Mn3Ga4Si3N10 (space group P1) | DFT-r2SCAN | ρ: 5.04 g/cm³ | energy relative to competing phases: 35 meV atom⁻¹ | crystal binding energy relative to isolated atoms: 5.00 eV per atom
AuPdNa (space group Imma) | DFT-r2SCAN | ρ: 9.52 g/cm³ | crystal binding energy relative to isolated atoms: 3.21 eV per atom | total DOS at the Fermi energy: 0.38 per eV per atom
HgMg4O5 (space group R-3m) | DFT-r2SCAN | ρ: 5.86 g/cm³ | crystal binding energy relative to isolated atoms: 4.59 eV per atom
W7Ta (space group Im-3m) | DFT-PBEsol | ρ: 19.21 g/cm³ | average distance from each atom to its closest neighbor: 2.741 Å | unit-cell parameter a: 6.331 Å | average distance d_avg from W to the 8 nearest atoms: 2.741 Å | average distance d_avg from Ta to the 8 nearest atoms: 2.741 Å
PtHgS2 (space group C2/m) | r2SCAN+rVV10 | ρ: 8.93 g/cm³ | energy relative to competing phases: 54 meV atom⁻¹ | crystal binding energy relative to isolated atoms: 3.59 eV per atom
InLu3Te5 (space group Pm) | r2SCAN+rVV10 | ρ: 7.28 g/cm³ | crystal binding energy relative to isolated atoms: 4.51 eV per atom
BaZrO3 (BZO) (space group Imma) | DFT-r2SCAN | ρ: 6.18 g/cm³ | energy relative to competing phases: -52 meV atom⁻¹ | crystal binding energy relative to isolated atoms: 6.85 eV per atom [measured: BaZrO3 (cubic perovskite, Pm-3m): density 6.24 g/cm³]
Ba2Bi2O2S3 (space group C2/m) | r2SCAN+rVV10 | ρ: 6.20 g/cm³ | energy relative to competing phases: -2 meV atom⁻¹ | crystal binding energy relative to isolated atoms: 4.48 eV per atom